Simulation summary

Compound; Space group; System; Functional; Remark; Result
La2Mn2O3Se2; I4/mmm, no. 139; -; r2SCAN; -; "C11 176 GPa; C12 74.7 GPa; C13 51.7 GPa; C33 90.9 GPa; C44 39.6 GPa; C66 64.7 GPa"
BaTbAgTe3; Cmcm, no. 63; -; r2SCAN+rVV10; -; conduction-band effective mass 0.56 mₑ
YRuF6; R-3, no. 148; -; r2SCAN; -; "yttrium 4d occupation number per atom 0.9; yttrium 4d band centre (filled states only, valence band top at zero) -6.01 eV; ruthenium 4d occupation number per atom 6.0; ruthenium 4d band centre (filled states only, valence band top at zero) -2.33 eV; fluorine 2p occupation number per atom 5.6; fluorine 2p band centre (filled states only, valence band top at zero) -5.44 eV"
LaRu2GeN; Cmcm, no. 63; -; r2SCAN; -; average interband contribution to Im(ε) in the 800–2500 nm range 32
Al17O21N3; P1; N on Al's site, site 1a at 0.74 0.37 0.51; r2SCAN with HSE06 band edges; further charges may be stable; full width at half maximum of the emission band at 300 K for hole capture at charge -1 0.96 eV
R-3m YOF(0001) on F-43m ZnS(111)A; -; -; r2SCAN+rVV10 with HSE06 band edges; -; "VBM of YOF relative to ZnS -1.90 eV; CBM of YOF relative to ZnS 1.36 eV"
Fr2BiCuBr6; Fm-3m, no. 225; -; r2SCAN+rVV10; -; "distance to the convex hull 13 meV atom⁻¹; ρ_calc 5.98 g/cm^3; DFT+SOC formation energy -1.218 eV/atom"
Ta2VPt3; Pmma, no. 51; -; r2SCAN; -; "zz component of the Ta electric-field-gradient tensor in its principal axis system 1.83 ×10²¹ V/m²; Ta quadrupolar coupling constant CQ (absolute value) 140 MHz; highest Ta NQR frequency 29.9 MHz; zz component of the V electric-field-gradient tensor in its principal axis system 1.76 ×10²¹ V/m²; vanadium electric field gradient (EFG) asymmetry parameter 0.90"